Simulation summary

1. Ca₂OsH₆ in No. 225: PET-OMAD-S (machine-learned potential) unit cell volume (Z = 4) 365.2 Å³, volume per atom 10.14 Å³
2. Hg2SnGeAs4 in I-4: B1WC cell volume V 418.6 Å³, number of atoms in the cell 16, volume per atom 26.17 Å³
3. CoFe in No. 38: EAM (force field) volume of the conventional unit cell (12 atoms) 136.3 Å³, volume per atom 11.36 Å³
4. SrMgIr in Pnma: r2SCAN volume of the conventional unit cell 274.3 Å³, number of formula units Z 4
5. Fe₃Al₂ in No. 141: revTPSS cell volume V 470.0 Å³, number of formula units Z 8, volume per atom 11.75 Å³
6. BaSr₂In in No. 139: HSE06 unit cell volume (16 atoms) 764.9 Å³
7. DyNiOsSi₂ in No. 129: r2SCAN volume of the conventional unit cell 157.6 Å³, number of formula units Z 2
8. GaSiO₃ in No. 162: HSE06 unit cell volume 114.5 Å³, number of formula units Z 2, volume per atom 11.45 Å³
9. FeB-type YPt: PBE unit-cell volume 178.9 Å³, number of formula units Z 4
10. InGa2PAs2 in I-4m2: PET-OMat-S (machine-learned potential) unit-cell volume (Z = 2) 295.2 Å³
11. LuPt₂Ge in No. 62: r2SCAN volume of the unit cell 282.2 Å³, number of formula units Z 4
12. Zr2SnN in P63/mmc: r2SCAN conventional cell volume (Z = 2) 138.3 Å³
13. Au3Sn4 in R-3m: r²SCAN+rVV10 unit-cell volume (hexagonal axes) 495.2 Å³, number of atoms in the cell 21
14. Be₂GeSiAs₄ in No. 4: r²SCAN+rVV10 unit cell volume 613.4 Å³, number of formula units Z 4
15. Li2AlCl5 in P-1: r²SCAN+rVV10 unit cell volume (Z = 4) 682.2 Å³, volume per atom 21.32 Å³
16. Ag₂AsSe₃ in No. 2: r2SCAN conventional cell volume 295.3 Å³, number of formula units Z 2